Simulation summary

We ran r²SCAN+rVV10 on CrSe2 (R3m) and found that its average on-site force constant of Cr is 212 N/m and its average on-site force constant of Se is 133 N/m.

We ran r²SCAN+rVV10 on Cu3TaTe3Se (No. 160) and found that its average on-site force constant of Cu is 79 N/m, its average on-site force constant of Ta is 305 N/m, its average on-site force constant of Te is 144 N/m and its average on-site force constant of Se is 147 N/m.

We ran r2SCAN on NiPtSi2 (No. 11) and found that its average on-site force constant of Ni is 139 N/m, its average on-site force constant of Pt is 203 N/m and its average on-site force constant of Si is 164 N/m.

We ran r²SCAN+U on NiUO4 (No. 74) and found that its average on-site force constant of Ni is 154 N/m, its average on-site force constant of U is 612 N/m and its average on-site force constant of O is 175 N/m.

When BaAg2S2 (No. 139) is calculated with r2SCAN, the average on-site force constant of Ag is 46 N/m, the average on-site force constant of Ba is 45 N/m and the average on-site force constant of S is 69 N/m.

We ran r2SCAN on CaPdSeO6 (P312) and found that its average on-site force constant of Ca is 109 N/m, its average on-site force constant of Pd is 662 N/m, its average on-site force constant of Se is 614 N/m and its average on-site force constant of O is 251 N/m.

When Sr2Ca2SbAsO (No. 107) is calculated with r²SCAN+rVV10, the average on-site force constant of Sr is 67 N/m, the average on-site force constant of Ca is 104 N/m, the average on-site force constant of Sb is 90 N/m, the average on-site force constant of As is 72 N/m and the average on-site force constant of O is 105 N/m.

We ran r²SCAN+rVV10 on stibnite Sb2S3 (Pnma) and found that its average on-site force constant of Sb is 113 N/m and its average on-site force constant of S is 97 N/m.